DFT results

formula; space group; theory; result
Zr5C4; R-3m; PET-OMAD-S (machine-learned potential); "unit cell volume (hexagonal axes, Z = 3) 383.8 Å³; volume per atom 14.21 Å³"
TiO(SO4); C2/c; r2SCAN+D4; "unit cell volume 328.2 Å³; number of atoms in the cell 28; volume per atom 11.72 Å³"
GaAlP2; P3m1; DFT-PBEsol; "unit cell volume 162.3 Å³; number of atoms in the cell 8"
Ho2MgSi2; P4/mbm; DFT-r2SCAN; "unit cell volume 212.5 Å³; number of formula units Z 2"
WTiN; No. 8; DFT-r2SCAN; unit cell volume (18 atoms) 217.5 Å³
TiTa3C4; Pm-3m; DFT-r2SCAN; "unit cell volume (8 atoms) 87.12 Å³; volume per atom 10.89 Å³"
TiTaNb2Ru4; Amm2; DFT-PBEsol; "unit cell volume 242.2 Å³; number of atoms in the cell 16"
Pt2Se; No. 63; r2SCAN+rVV10; "unit cell volume 225.1 Å³; number of atoms in the cell 12"
Sn2Ti2ZrS10; No. 12; r2SCAN+D3(BJ); "unit cell volume 651.8 Å³; number of formula units Z 2"
LaAsP2; C2/m; DFT-PBE; "unit cell volume 350.9 Å³; number of atoms in the cell 16"
RuPN; No. 8; DFT-r2SCAN; "unit cell volume (Z = 8) 277.6 Å³; volume per atom 11.56 Å³"
BaSnF4 (barium tin tetrafluoride); No. 38; DFT-PBEsol; unit cell volume (Z = 2) 223.3 Å³
AlAgTeS; No. 24; DFT-HSE06; "unit cell volume 414.2 Å³; number of formula units Z 4; volume per atom 25.89 Å³"
Mg5Se4Te; I-4m2; DFT-PBEsol; unit cell volume (20 atoms) 549.4 Å³
CsB3S5; No. 1; DFT-r2SCAN; unit cell volume (Z = 1) 214.1 Å³
AuV2Ti2; No. 139; MACE-MPA-0 (machine-learned potential); "unit cell volume (Z = 2) 155.0 Å³; volume per atom 15.50 Å³"